DFT results

r2SCAN predicts that ScHfCoRh [F-43m] has a saturation magnetic polarisation J_s of 0.18 T and a spin polarization ratio at the Fermi level of 68 %.
r2SCAN+rVV10 predicts that NpKRbBr₆ [P3̄1c, trigonal] has a saturation magnetic polarisation J_s of 0.097 T.
r2SCAN+U predicts that Ce₂SCl₄ [C2/c, monoclinic] has a saturation magnetic polarisation J_s of 0.13 T.
r2SCAN gives Al₄PtRh₂Co [R3̄m, rhombohedral] a saturation magnetic polarisation J_s of 0.18 T and a spin polarization ratio at the Fermi level of 33 %.
r2SCAN gives IrFe₂W [I4̄m2, tetragonal] a saturation magnetic polarisation J_s of 0.95 T and a spin polarization ratio at the Fermi level of -41 %.
r2SCAN gives TiHfCuS₄ [Imma, orthorhombic] a saturation magnetic polarisation J_s of 0.006 T and a spin polarization ratio at the Fermi level of -2 %.
r2SCAN predicts that Al₃Sr₄Ge [Pmm2, orthorhombic] has a saturation magnetic polarisation J_s of 0.023 T and a spin polarization ratio at the Fermi level of -7 %.
r2SCAN+rVV10 gives MgEuCsS₃ [Cmcm, orthorhombic] a saturation magnetic polarisation J_s of 0.40 T and a spin polarization ratio at the Fermi level of 100 %.
r2SCAN predicts that Na6Nb8O15(PO4)5 [R32] has a saturation magnetic polarisation J_s of 0.017 T.
r2SCAN+U predicts that BaCuInF7 [C2/c] has a saturation magnetic polarisation J_s of 0.082 T.
r2SCAN gives NiCo₃Cr [P1̄, triclinic] a saturation magnetic polarisation J_s of 0.54 T and a spin polarization ratio at the Fermi level of -54 %.
r2SCAN gives Ti2MnPtSb2 [R3m] a saturation magnetic polarisation J_s of 0.10 T and a spin polarization ratio at the Fermi level of -99 %.